Calculated properties

PdGeF6 (R-3), at 300 K by r2SCAN → third-order force as a percentage of the second-order force for classical thermal displacements 18, Γ_4ph as a percentage of Γ_total for heat-carrying phonons 15, coherences' conductivity κC as a percentage of total lattice thermal conductivity 3
tetragonal CaNi₂P₂ (P4/nmm, tetragonal) by r2SCAN (remark: metallic, and in good metals electrons carry most of the heat) → B/G 2.24, longitudinal acoustic velocity 6.27 km s⁻¹, shear wave velocity 3.32 km s⁻¹, mean sound velocity vm 3.71 km s⁻¹, T_Debye 454 K, amorphous limit of the lattice thermal conductivity 1.2 W m-1 K-1
cubic Mn₃Ni₂₀P₆ (Fm3̄m, cubic) by r2SCAN → largest phonon frequency in the Brillouin zone 465 cm⁻¹, average phonon frequency 227 cm⁻¹, Debye temperature from the mean phonon frequency 435 K, largest frequency gap in the phonon band structure 86 cm⁻¹, E_ZPE 42.1 meV/atom, cV(298 K) 0.422 J/g·K
tetragonal TiMn₂Fe₅ (I4/mmm, tetragonal), under biaxial strain of +3% in the (001) plane by r2SCAN (remark: doubtful) → unit-cell edge length a 3.686 Å, c 15.76 Å, crystal density 6.779 g cm⁻³, mean NN distance 2.606 Å, minimum first-shell coordination distance d_min of Mn 2.607 Å, maximum first-shell bond length around manganese 2.682 Å
monoclinic CaGaH₅ (P2₁, monoclinic), +3% biaxial (001) strain at constant perpendicular cell length by PBEsol → lowest ω_opt(Γ) (< 0 if imaginary) 55.30 cm⁻¹
monoclinic ordered Ba₂SeBr₀.₅Cl₁.₅ (Cm, monoclinic) by r2SCAN → lowest ω_opt(Γ) (< 0 if imaginary) 47.65 cm⁻¹, orientationally averaged electronic relative permittivity εr,∞ 3.578, n_avg (long-wavelength limit, mean over directions) 1.891
monoclinic Li₂IrO₄ (C2/m, monoclinic), 193Ir Mössbauer spectroscopy by r2SCAN → Ir isomer shift relative to Ir metal 1.07 mm/s
monoclinic SnIrS₄ (C2/m, monoclinic) by r2SCAN+rVV10 → net moment μ_net of the free-standing layer 0.79 μB per formula unit, monolayer thickness t (top to bottom atomic plane) 2.77 Å, bulk layer spacing d 5.41 Å, closest interlayer contact distance 3.44 Å
Pd12Cu3In (P4/mmm) by r2SCAN → bulk modulus 174 GPa
orthorhombic Ca₂ZnNi₂ (Immm, orthorhombic), +1.6% biaxial (100) strain at constant perpendicular cell length by r2SCAN → electronic DOS in a window of about ±0.2 eV centered on the Fermi energy 0.504 states/eV per atom, E(ε) − E(0) 3.883 meV/atom, mean in-plane stress (negative in compression) 1.983 GPa
cubic MnFeSi₂ (Fm3̄m, cubic), point defect Ni_Mn, 1 in every 8 substituted by r2SCAN → electronic DOS in a window of about ±0.4 eV centered on the Fermi energy 0.582 states/eV per atom
clinopyroxene MgGeO3 (C2/c), O vacancy, site 8f at 0.12 0.26 0.12 by r2SCAN with HSE06 band edges (remark: further charges may be stable) → zero-phonon transition energy for electron capture by the q = +2 defect 2.82 eV, relaxation energy for electron capture in charge state +2 2.44 eV, average phonon energy ⟨ħω⟩ for electron trapping at a defect of charge +2 18 meV, lower limit on the Huang–Rhys factor for electron capture by a center of charge +2 136.1, classical activation energy for non-radiative electron capture by a centre of charge +2 0.02 eV
NiCoCl4 (P2/m) by r2SCAN+U+rVV10 → electric field gradient Vzz at Ni -0.26 ×10²¹ V/m², η of the EFG at Ni 0.48, abs(CQ) for Ni 1.01 MHz, highest pure quadrupole resonance frequency of nickel 0.526 MHz, electric field gradient Vzz at Co 9.32 ×10²¹ V/m², η of the EFG at Co 0.20
amorphous Sn0.8Si0.2O2 on GaN by r2SCAN with hybrid band edges (remark: a learned potential made the glass) → valence band offset (barrier for holes from GaN into Sn₀.₈Si₀.₂O₂) 1.338 eV
hexagonal Zr₅NiSb₃ (P6₃/mcm, hexagonal) by r2SCAN → C_abs/V of a small sphere in water (400–700 nm) 14 μm²/μm³, C_abs/V of a small sphere in water (700–1350 nm) 5.7 μm²/μm³
Ac4AsP3 (Pm-3m) by r2SCAN+rVV10 → V/N 31.6 Å³ per atom
tetragonal Ti₅Nb₂Au (I4/mmm, tetragonal) by r2SCAN → orbital-resolved DOS at EF for Ti 3d (eV⁻¹ per Ti atom) 1.10, orbital-resolved DOS at EF for Nb 4d (eV⁻¹ per Nb atom) 1.00, orbital-resolved DOS at EF for Au 5d (eV⁻¹ per Au atom) 0.11
Ru(0001)/ZrC(110) interface by r2SCAN+rVV10 → work of interfacial separation per unit area 4.97 J/m2, work of adhesion (capped at twice the metal surface energy) 4.97 J/m2, interface distance d_int 1.57 Å
amorphous Te₀.₃₄Ge₀.₂₈S₀.₂₈In₀.₁ by r2SCAN with HSE06's shift (remark: a learned potential made the glass) → refractive index at 1550 nm 3.493
Si(100) (Fd3̄m) grown on Sb₂S₃(100) (Pnma) by r2SCAN+rVV10 with HSE06 band edges → valence band offset (Si relative to Sb₂S₃) 0.77 eV, conduction band offset (Si relative to Sb₂S₃) 0.10 eV
rhombohedral Ca₃Ni₇SiGe (R3̄m, rhombohedral), R3̄m-type order, 0% pairs of dissimilar atoms by r2SCAN+rVV10 → electronic DOS in a window of about ±0.4 eV centered on the Fermi energy 0.544 states/eV per atom, E − E(R3m ordering) -3.371 meV/atom
Sr5Ca (Cmmm) by r2SCAN → shear modulus μ 5.3 GPa, Young's modulus of elasticity 13.9 GPa, Poisson's ratio (μ) 0.31, crystal density 2.44 g cm⁻³, bulk modulus 12.4 GPa, universal anisotropy index A^U 2.3
monoclinic RbMnF₄·H₂O (C2/c, monoclinic) by r2SCAN+U and HSE06 → static dielectric constant κ 6.0
trigonal Ag₆PdF₈ (P3̄1m, trigonal) by r2SCAN → E above hull 52 meV/atom, cohesive energy per atom 3.06 eV per atom, crystal density 6.90 g cm⁻³